| Compound | Symmetry | Functional | Remark | Result |
|---|---|---|---|---|
| CaAg2SiSeS3 | P1 | LDA | doubtful: it relaxed to a cell whose proportions differ from the given one's by over 8% | conventional cell volume (Z = 1) 164.3 Å³ |
| L10 silver antimony telluride | - | PBE | - | conventional cell volume 114.5 Å³; number of formula units Z 1 |
| BiGeTe₃ | #12 | r2SCAN+rVV10 | - | conventional cell volume 691.0 Å³; number of formula units Z 4 |
| Nb3Te2 | I4/mmm | r2SCAN+D4 | - | conventional cell volume (10 atoms) 227.9 Å³; volume per atom 22.79 Å³ |
| rock salt aluminum arsenide | - | PBE | - | conventional cell volume (8 atoms) 149.5 Å³ |
| Mg-Nb-Pd compound Mg₄NbPd₅ | #123 | r2SCAN | - | conventional cell volume (Z = 1) 157.1 Å³ |
| Rb₆TeSF₂ | #225 | r2SCAN | - | conventional cell volume 1275 Å³; number of formula units Z 4; volume per atom 31.88 Å³ |
| ZrS₃ (zirconium trisulfide) | #11 | HSE06+D3(BJ) | - | conventional cell volume (Z = 2) 157.6 Å³ |